hexagonal Ba₃HfRu₂O₉ (space group P6₃/mmc) | DFT-r2SCAN | magnetic moment per atom: 0.00 μ_B/atom